Within WC, tetragonal SrSnSe₂ in P4/mmm, No. 123 is found to have an energy per atom referenced to the Cm structure of 1.62 meV/atom.